SnSr2 (space group No. 62), substitutional La impurity at the Sr site (LaSr), site 4c at 0.15 0.25 0.57, in the growth that favours it most | r²SCAN with HSE06 band edges | charge-state +1 formation energy (E_F at the VB maximum): -0.37 eV | charge-state 0 formation energy (E_F at the VB maximum): 0.21 eV
AlNiSm3S7 (space group No. 173) | r2SCAN | mean Bader charge on samarium atoms: 1.98 e | mean Bader charge on nickel atoms: 0.82 e | mean Bader charge on aluminum atoms: 2.36 e | mean Bader charge on sulfur atoms: -1.30 e